| Crystal | Space group | Theory | Result |
|---|---|---|---|
| IrZnB | Fdd2 | DFT-PBE | cell volume V (48 atoms) 606.7 Å³ |
| hafnium gallium carbide (Hf₁₀Ga₆C) | P3̄1m | PET-OMat-S (machine-learned potential) | cell volume V (17 atoms) 316.2 Å³; volume per atom 18.60 Å³ |
| HfZrRu2Sb2 | P-4m2 | PET-MAD-S 1.6 (machine-learned potential) | cell volume V 125.6 Å³; number of formula units Z 1 |
| YSF | P2₁3 | r2SCAN+rVV10 | cell volume V (Z = 4) 223.7 Å³ |